Computed values

| compound | space group | system | theory | remark | result | lab value |
|---|---|---|---|---|---|---|
| cubic Np3Se4 | I-43d, cubic | - | DFT-r2SCAN | - | Re ε_r at 633 nm wavelength 6.5; imaginary part of the dielectric constant at a wavelength of 633 nm 6.4 | - |
| orthorhombic Mg6HgO7 | Immm, orthorhombic | - | DFT-r2SCAN | - | mass density 5.362 g/cm3; mean nearest-neighbour distance 2.087 angstrom; unit cell dimension a 3.032 angstrom; b 4.303 angstrom; unit-cell parameter c 21.76 angstrom; ⟨d⟩ from the Hg site to its 6 NNs 2.340 angstrom | - |
| BN | - | Fe migration by the interstitial mechanism, hexagonal, charge +1, unpaired electrons: 3 | RPA+ on HSE06's orbitals | this method missed its lab check | diffusion barrier in the (0 0 1) plane 0.35 eV | - |
| orthorhombic BaSrFe4O8 | Cmc21, orthorhombic | - | DFT-r2SCAN | - | antiferromagnetic ordering temperature 910 K; mean-field transition temperature T_MF 1560 K; Curie-Weiss temperature θ_CW -1490 K | - |
| PdIrSe4 | P2/m | - | r2SCAN+rVV10 | - | mean Pd Bader volume 16.0 Å3; mean Ir Bader volume 17.2 Å3; mean Se Bader volume 21.5 Å3 | - |
| Ni15Al4As | P4/mmm | - | DFT-r2SCAN | - | average volume per atom 11 Å³/atom | - |
| cubic Ca6MnO8 | Fm-3m, cubic | - | r2SCAN+U | - | density-of-states mass of conduction electrons 1.6 m_e; effective density of states in the conduction band at room temperature 5e+19 cm⁻³; gap to the next-higher conduction band in the same spin channel 0.24 eV; hole effective mass m_h* 2.7 m_e; density-of-states mass m_d* for holes 2.9 m_e; effective density of states at the valence band edge at room temperature 1.3e+20 cm⁻³ | - |
| La3CuPbSe7 | P63 | - | r2SCANh | - | computed band gap 1.1 eV | - |
| hexagonal Hf3Zr3CoBi2 | P-62m, hexagonal | -1% biaxial strain in the (0001) plane | PBEsol+DMFT | - | largest screened d-shell local moment in the paramagnetic phase 0.149 μ_B; largest instantaneous d-shell moment m_inst 1.456 μ_B; mass enhancement factor 1.057 | - |
| hexagonal HoCuAl | P-62m, hexagonal | (11-21)-oriented surface, terminated by Al over Cu | DFT-r2SCAN | - | vacuum work function 4.1 eV | - |
| orthorhombic Ho2ZrS5 | Pnma, orthorhombic | - | r2SCAN shifted to the HSE06 gap | - | long-wavelength refractive index 2.81; electronic contribution to the dielectric constant 7.91; RI at 589 nm 3.06; birefringence Δn at long wavelengths 0.067; birefringence Δn at 589 nm 0.100; absorption threshold for vertical transitions at α = 1 μm⁻¹ 2.51 eV | - |
| LaMg2Ni | Cmcm | - | DFT-r2SCAN | - | occupation n_5d per La atom 2.9; La 5d-band center vs. E_F (occupied states) -1.72 eV; occupation n_4f per La atom 0.2; La 4f-band center vs. E_F (occupied states) -1.14 eV; occupation n_3d per Ni atom 9.0; Ni 3d-band center vs. E_F (occupied states) -1.62 eV | - |
| pyroxene-type BiGaO3 | - | - | DFT-HSE06 | - | computed band gap 3.1 eV | - |
| orthorhombic Sc2SbS | Pnma, orthorhombic | neutral sulfur vacancy (V_S) | DFT-r2SCAN | - | vacancy-induced Δμ_tot 0.00 μ_B | - |
| K2HgCl4·H2O | Pbam | (001) surface, ending in K2Cl2 over 2 H, from the bulk band edges | DFT-r2SCAN | - | surface ionization energy 5.9 eV | - |
| Ni | Fm-3m | (110) surface, ending in Ni over Ni | DFT-r2SCAN | - | vacuum work function 4.3 eV | work function = 5.04 eV (fcc, single crystal, (110) face, photoemission) |